First-principles data

Measurements on unstrained MgSe (phase not stated) find a refractive index of 2.44 (at 589 nm). Measurements on unstrained MgSe (rock-salt, Fm-3m) find an electronic permittivity of 5.95. Within r²SCAN, magnesium selenide (P4_2/mnm, no. 136) (+1.6% biaxial strain parallel to (100), zero out-of-plane strain) is found to have a lowest optical phonon at the zone centre (negative if imaginary) of 34.07 cm⁻¹, a mean electronic relative permittivity of 4.069 and a long-wavelength refractive index (mean over directions) of 2.017. A (111) slab of dihafnium nitride (P4_2/mnm, no. 136) was studied in r²SCAN, where its adsorption energy of whole N2 in r2SCAN equals -3.38 eV. Bi on S's site in bismuthinite (Bi2S3) (Pnma) (site 4c at 0.21 0.25 0.31) was studied in r2SCAN+rVV10 with HSE06 band edges (remark: further charges may be stable), where its transition level above valence band (+3/+1) equals 1.09 eV, its transition level below conduction band (+3/+1) equals 0.90 eV, its transition level above valence band (+1/-1) equals 1.31 eV and its transition level below conduction band (+1/-1) equals 0.68 eV. F8GdNaPd2 (I422, no. 97) was studied in r²SCAN, where its site moments (Gd) equals 6.88 μB.